formula & space group & method & remark & excess enthalpy over a mechanical mixture of Pnma ZnHfO$_{3}$ and Pnma ZnSnO$_{3}$ [meV/atom] \\
\hline
Zn2HfSnO6 & P21/c & MACE-MPA-0 (machine-learned potential) & doubtful: the cell and its end members may not have kept one structure & 1.970 \\